{"formula": "Mo2N/AlN (000-1) metal-semiconductor junction", "xc": "r²SCAN", "interface energy [J/m^2]": 1.77}